{"formula": "MgAg2HfSe4 (magnesium silver hafnium selenide)", "sg": "I-4", "xc": "AM05", "unit-cell volume (Z = 2) [Å³]": 426.7}
{"formula": "YbB6", "sg": "Pm-3m", "xc": "AM05", "unit-cell volume [Å³]": 68.67, "number of atoms in the cell": 7}
{"formula": "CdO (cadmium oxide)", "sg": "P3m1", "xc": "SevenNet-0 (machine-learned potential)", "unit-cell volume [Å³]": 170.5, "number of formula units Z": 5, "volume per atom [Å³]": 17.05}
{"formula": "Ta3MoGa2C2 (tantalum molybdenum gallium carbide)", "sg": "P3m1", "xc": "PET-MAD-S 1.6 (machine-learned potential)", "unit-cell volume (8 atoms) [Å³]": 111.4}